Calculated properties

r²SCAN+U run on orthorhombic Cu2 Mn2 O7 in Fdd2, #43 finished: site moments (Cu) = -0.62 μB, site moments (Mn) = 1.59 μB